DFT results

Calculations on NiAs-type BaO (initial space group P63/mmc) with HSE06 yield a theoretical E_gap of 3.84 eV. Experiment gives BaO (rocksalt, Fm-3m) a band gap of 4.0 eV.
Calculations on Li3 Mn2 Pa1 Se6 (C2/m) with HSE06 yield a theoretical E_gap of 2.16 eV.
Calculations on AgMnTe2 (Ibam) with HSE06 yield a theoretical E_gap of 0.00 eV.
Calculations on wurtzite BeTe (P6_3mc) with DD-RSH-CAM with spin-orbit coupling yield a theoretical E_gap of 2.84 eV. As measured, BeTe (F-43m) has a band gap of 2.8 eV.
With HSE06, we obtain for Pd1 Sb1 Te3 (C2/m) a theoretical E_gap of 0.00 eV.
With HSE06, we obtain for a chemically disordered alloy of Cu2CdSi0.5Ge0.5S4 (Pmn2_1) a theoretical E_gap of 1.97 eV.
With WC, we obtain for orthorhombic tridymite (SiO2) (C2221) (at 4.5 GPa) a theoretical E_gap of 5.94 eV. In the lab, SiO2 (phase not stated) at ambient pressure shows a band gap of 9.0 eV (indirect).
With HSE06+D3(BJ), we obtain for Sn2 Te6 Zr1 (P-31c) a theoretical E_gap of 0.00 eV.
With HSE06, we obtain for Ba3 Bi2 O9 Te1 (P-3c1) a theoretical E_gap of 3.11 eV.
With r2SCAN+rVV10, we obtain for C22H3 (P-1) a theoretical E_gap of 0.00 eV.
With HSE06, we obtain for delafossite YCuO2 (R-3m) (+1.5% [11-20]/[1-100] shear strain) a theoretical E_gap of 3.92 eV. Measurements on unstrained YCuO2 (phase not stated) find an optical gap of 3.5 eV.
With PBEsol+DMFT, we obtain for Al4 Co1 Ru5 (P4/mmm) a theoretical E_gap of 0.00 eV.
With r2SCAN, we obtain for Al1 Fe7 (Im-3m) a theoretical E_gap of 0.00 eV.
Calculations on Bi2 Br1 In1 O4 (P4/mmm) with r2SCAN yield a theoretical E_gap of 1.98 eV.
Calculations on Ge1 Sc1 Se1 (P4/nmm) with HSE06 yield a theoretical E_gap of 0.00 eV.
With LDA, we obtain for Hg2 S3 Se1 Zn2 (P3m1) a theoretical E_gap of 0.00 eV.